Sn₆SSeTe₄ (#8) by HSE06 => mean bond length between the Sn site and its 6 nearest neighbours 3.150 Å
Sn3TiTeSe7 (Cm) by r2SCAN+D3(BJ) => mean bond length between the Sn site and its 6 nearest neighbours 2.736 Å